DFT results

Q: What does DFT (r2SCAN) give for Cu2Mg2O3 (Pm)?
A: The largest local moment is 0.58 Bohr magnetons, the μ_0M_s is 0.00 T, the spin polarization ratio at the Fermi energy (absolute value) is 2 % and the ferromagnetic stabilization energy relative to the lowest competing magnetic order is -46 meV per magnetic atom.

Q: What does PBEsol+D3(BJ) give for SeOCl2 (P21/m) (at 1 GPa)?
A: The computed direct gap E_g,dir is 3.034 eV.

Q: What does DFT (r2SCAN) give for AlGe (Cm)?
A: The V/N is 20.8 A^3/atom.

Task: estimate the DFT (r2SCAN) result for UBC (Cmcm).
Answer: largest local moment 0.96 Bohr magnetons, μ_0M_s 0.00 T, spin polarization ratio at the Fermi energy (absolute value) 0.00 % and ferromagnetic stabilization energy relative to the lowest competing magnetic order -23 meV per magnetic atom

Task: estimate the DFT (r2SCAN) result for the (100) surface of LiGaCl4 (P2_1/c) (outermost layer Cl, subsurface GaCl).
Answer: outward relaxation of surface Cl atoms relative to the slab center -0.03 angstrom

Q: What does r2SCAN+rVV10 with HSE06 band edges give for Fd-3m La2Hf2O7(110) on Fm-3m PbS(110)?
A: The VBM of La2Hf2O7 relative to PbS is -2.09 eV.

Q: What does r2SCAN with HSE06 band edges give for Sn on In's site in CuAu-ordered CuInS2 (P-4m2) (in the growth that favours it most)?
A: The formation energy (charge +1, Fermi level at VBM) is -0.30 eV, the formation energy (charge 0, Fermi level at VBM) is 0.80 eV and the formation energy (charge -1, Fermi level at VBM) is 2.17 eV.

Task: estimate the r2SCAN+rVV10 result for ZnSnBr4 (C2/c).
Answer: 3d orbital population per Zn atom (occupied states) 10, occupied Zn 3d band center relative to the valence band maximum -6.13 eV, 5s orbital population per Sn atom (occupied states) 1.9, occupied Sn 5s band center relative to the valence band maximum -4.92 eV, 5p orbital population per Sn atom (occupied states) 1.4 and 4p orbital population per Br atom (occupied states) 5.5

Q: What does DFT (r2SCAN) give for NbPdPt (Pmmm)?
A: The Nb-4d N(E_F) per eV per Nb atom is 0.92, the Pd-4d N(E_F) per eV per Pd atom is 0.27 and the Pt-5d N(E_F) per eV per Pt atom is 0.28.

Task: estimate the r2SCAN+U result for Sr2MnReO6 (P21/c).
Answer: Sr-4d N(E_F) per eV per Sr atom 0.034, Mn-3d N(E_F) per eV per Mn atom 0.046, Re-5d N(E_F) per eV per Re atom 0.90 and O-2p N(E_F) per eV per O atom 0.095

Q: What does DFT (r2SCAN) give for the (10-11) surface of NbAu2 (P6/mmm) (outermost layer Au, subsurface Nb)?
A: The γ_surf is 1.67 J m-2.

Task: estimate the hybrid DFT (HSE06) result for Tm2S3 (Pnma) (remark: 4f levels left out).
Answer: computed band gap 1.40 eV
As measured, Tm2S3 (cubic) has a band gap of 2.43 eV.